compound & symmetry & functional & result \\
\hline
V$_3$HfO$_8$ & C2/m, #12 & PET-OMat-S (machine-learned potential) & cell volume V (Z = 2) 261.6 Å³; volume per atom 10.90 Å³ \\
Al$_3$Ga$_2$As$_5$ & Cm, #8 & r2SCAN meta-GGA & cell volume V 456.8 Å³; number of formula units Z 2; volume per atom 22.84 Å³ \\
K3Nb2S11 & C2/c & r²SCAN+rVV10 & cell volume V (128 atoms) 3311 Å³ \\
tantalum oxydichloride (TaOCl$_2$) & C2/m, #12 & r²SCAN+rVV10 & cell volume V (16 atoms) 318.2 Å³ \\
β-dibarium titanate & - & rVV10 & cell volume V 505.4 Å³; number of formula units Z 4 \\
Fe5Ga3O12 & P1 & DFT (PBE) & cell volume V 204.6 Å³; number of formula units Z 1 \\
HgCdMg$_2$Te$_4$ & Pm, #6 & HSE06 hybrid DFT & cell volume V (8 atoms) 280.8 Å³ \\
CuGaRbN$_2$ & P$\bar{4}$m2, #115 & DFT-LDA & cell volume V (Z = 1) 82.40 Å³ \\
PdMgTl$_2$F$_6$ & I4/mmm, #139 & r2SCAN meta-GGA & cell volume V (Z = 2) 311.2 Å³ \\
GaAuNi$_2$ & Fm$\bar{3}$m, #225 & DFT-LDA & cell volume V (Z = 4) 201.3 Å³ \\
Ni$_2$NaK$_3$O$_4$ & C2/m, #12 & r²SCAN+U & cell volume V 732.0 Å³; number of formula units Z 4; volume per atom 18.30 Å³ \\
Ga$_2$Ni$_2$Ca & I4/mmm, #139 & DFT (PBEsol) & cell volume V (10 atoms) 161.8 Å³; volume per atom 16.18 Å³ \\
Rb2LaInTe4 & P2/m & vdW-DF-cx & cell volume V (8 atoms) 303.3 Å³ \\
Mg$_2$BaSb$_2$ & P$\bar{3}$m1, #164 & rev-vdW-DF2 & cell volume V (5 atoms) 160.9 Å³; volume per atom 32.19 Å³ \\
PdWTa$_6$ & I4/mmm, #139 & HISS & cell volume V (Z = 2) 276.6 Å³ \\
CrSb2 & Pnnm & r2SCAN meta-GGA & cell volume V (6 atoms) 140.6 Å³ \\
TiZr$_3$Se$_8$ & P$\bar{3}$m1, #164 & rev-vdW-DF2 & cell volume V 291.6 Å³; number of formula units Z 1 \\
Mn$_2$CsP$_2$ & I4/mmm, #139 & r2SCAN meta-GGA & cell volume V 244.7 Å³; number of atoms in the cell 10 \\
RuNiSnSi & Pmn21 & PET-OMat-S (machine-learned potential) & cell volume V 126.8 Å³; number of atoms in the cell 8; volume per atom 15.85 Å³ \\
BiSF & P6$_3$mc, #186 & optPBE-vdW & cell volume V (6 atoms) 133.7 Å³ \\
Ta$_2$BaP$_2$ & I4/mmm, #139 & AM05 & cell volume V 213.0 Å³; number of atoms in the cell 10 \\
AlGaMn$_4$B$_4$ & Cmmm, #65 & DFT (PBEsol) & cell volume V 179.5 Å³; number of atoms in the cell 20 \\
InAuAg$_2$ & P4/mmm, #123 & DFT (PBEsol) & cell volume V 71.18 Å³; number of formula units Z 1 \\
TaPt6Al & P4/mmm & MACE-MPA-0 (machine-learned potential) & cell volume V (8 atoms) 123.5 Å³ \\
Y5Lu3Sb8 & R-3m & r2SCAN meta-GGA & cell volume V (hexagonal axes) 1406 Å³; number of formula units Z 3 \\
Al3InP3As & Pmm2 & optB88-vdW & cell volume V 181.5 Å³; number of formula units Z 1 \\
Ga$_2$InAu$_2$ & P6$_3$/mmc, #194 & r2SCAN meta-GGA & cell volume V (Z = 2) 201.6 Å³ \\
VCuAl & P4/nmm & DFT (PBEsol) & cell volume V 78.54 Å³; number of atoms in the cell 6 \\
Ni2Co3 & I4/mmm & PET-OMat-S (machine-learned potential) & cell volume V 108.1 Å³; number of atoms in the cell 10 \\
CSi$_5$ & P3m1, #156 & RPBE & cell volume V (6 atoms) 103.9 Å³; volume per atom 17.32 Å³ \\
Pd$_3$LiCa$_8$ & P422, #89 & DFT (PBEsol) & cell volume V (12 atoms) 331.9 Å³; volume per atom 27.66 Å³ \\
FeWSc & Imma, #74 & MACE-MPA-0 (machine-learned potential) & cell volume V (Z = 4) 196.2 Å³ \\